formula  space group  method  result
Tl2VBr2Cl4  Immm, orthorhombic  r²SCAN+U+rVV10  V spin moment magnitude (with SOC) 0.99 Bohr magnetons
CaMg2S3  P-3m1, trigonal  DFT (PBEsol)  E_form -1.71 eV/atom